First-principles data

When NbTaTiC3 (space group P-3m1) is calculated with DFT-HSE06, the volume of the conventional unit cell is 128.3 Å³ and the number of atoms in the cell is 12. When SnSi3 (space group P-4m2) is calculated with GFN1-xTB (tight binding), the volume of the conventional unit cell is 96.45 Å³ and the number of formula units Z is 1. We ran DFT (LDA) on In2Al2PAs3 (space group P-4m2) and found that its volume of the conventional unit cell (8 atoms) is 192.1 Å³. We ran DFT-r2SCAN on FeOs2Si (space group Fm-3m) and found that its volume of the conventional unit cell is 206.4 Å³, its number of formula units Z is 4 and its volume per atom is 12.90 Å³. When V12Ge3Sb (space group Pmmm) is calculated with DFT-PBEsol, the volume of the conventional unit cell (Z = 1) is 214.2 Å³. When Bi2Mg (space group C2/m) is calculated with r2SCAN+rVV10, the volume of the conventional unit cell is 343.6 Å³, the number of formula units Z is 4 and the volume per atom is 28.63 Å³. We ran DFT-PBEsol on SnInCu2Ag2Sc2 (space group P-4m2) and found that its volume of the conventional unit cell (8 atoms) is 138.6 Å³ and its volume per atom is 17.32 Å³. We ran DFT-PBEsol on Ti2Nb4Mo8AlAg (space group C2/m) and found that its volume of the conventional unit cell is 507.0 Å³ and its number of formula units Z is 2. We ran DFT-PBEsol on GaInO3 (space group R3c) and found that its volume of the conventional unit cell (hexagonal axes, 30 atoms) is 331.8 Å³. We ran DFT-PBE on Nb2CaPbO6 (space group P4/mmm) and found that its volume of the conventional unit cell is 133.6 Å³ and its number of atoms in the cell is 10. When Au3Ni (space group I4/mmm) is calculated with MACE-MPA-0 (machine-learned potential), the volume of the conventional unit cell (Z = 2) is 130.2 Å³. We ran DFT-PBEsol on VNb3N4 (space group P3m1) and found that its volume of the conventional unit cell (Z = 1) is 97.87 Å³. When GaHf2N (space group P63/mmc) is calculated with PET-OMat-S (machine-learned potential), the volume of the conventional unit cell is 124.6 Å³ and the number of formula units Z is 2. We ran DFT-r2SCAN on Na4SnSe4 (space group P-421c) and found that its volume of the conventional unit cell (18 atoms) is 484.9 Å³ and its volume per atom is 26.94 Å³. When Au2Yb (space group I4/mmm) is calculated with DFT-PBE, the volume of the conventional unit cell (6 atoms) is 128.8 Å³. When In2Pd3Zr (space group P-3m1) is calculated with DFT-r2SCAN, the volume of the conventional unit cell is 212.6 Å³ and the number of atoms in the cell is 12.